Calculated properties

cesium palladium rhodium sulfide (Cs2Pd2RhS4) in Fmmm, No. 69 by DFT-HSE06 → calculated electronic band gap 1.36 eV
LiHo3Ge2O8F2 in C2/c, No. 15, for T = 300 K by DFT-r2SCAN → lattice contribution to the thermal conductivity 2.7 W/mK, phonon thermal conductivity of the isotopically pure crystal 2.7 W/mK, lattice contribution to the thermal conductivity with 100 nm grains 2.0 W/mK, phonon thermal diffusivity 1.0 mm²/s, isochoric heat capacity Cv 2.65 MJ/(m³ K), heat-capacity-weighted anharmonic phonon linewidth as a percentage of frequency 2.8
alpha-Hf2O(PO4)2 by DFT-r2SCAN → elastic modulus c11 141 GPa, elastic modulus c12 77.9 GPa, elastic modulus c13 25.3 GPa, elastic modulus c22 416 GPa, elastic modulus c23 57.3 GPa, elastic modulus c33 151 GPa
La6As2PS3 in C2/m, No. 12 by r2SCAN+rVV10 → occupied As 4p band center relative to the Fermi level -2.52 eV, P 3p orbital occupancy per atom 3.8, occupied P 3p band center relative to the Fermi level -2.61 eV, S 3p orbital occupancy per atom 4.6, occupied S 3p band center relative to the Fermi level -4.45 eV
copper gold germanide (Cu2Au8Ge) in Immm, No. 71 by DFT-r2SCAN → orbital-resolved DOS at EF for Cu 3d (eV⁻¹ per Cu atom) 0.12, orbital-resolved DOS at EF for Au 5d (eV⁻¹ per Au atom) 0.11, orbital-resolved DOS at EF for Ge 4s (eV⁻¹ per Ge atom) 0.067, orbital-resolved DOS at EF for Ge 4p (eV⁻¹ per Ge atom) 0.66
CsPb(BF4)Cl2 in P-4m2, No. 115 by r2SCAN shifted to the HSE06 gap → long-wavelength index of refraction 1.70, electronic dielectric constant 2.88, real refractive index (589 nm) 1.74, optical anisotropy Δn in the long-wavelength limit 0.149, birefringence at a wavelength of 589 nm 0.179, Abbe number Vd 24
Ag3TeSe in R32, No. 155 by DFT-r2SCAN → shear modulus of elasticity 15.7 GPa, tensile modulus 42.7 GPa, Poisson ratio (ν) 0.36, mass density 7.46 g/cm^3, bulk modulus of elasticity 50.6 GPa, elastic anisotropy (universal index) 0.24
cubic Y2O3 in Ia-3, interstitial Mn by r2SCAN with HSE06 band edges → (+3/+2) level relative to the valence band maximum 1.78 eV, (+3/+2) level's depth below the conduction band minimum 3.88 eV, (+2/+1) level relative to the valence band maximum 4.14 eV, (+2/+1) level's depth below the conduction band minimum 1.51 eV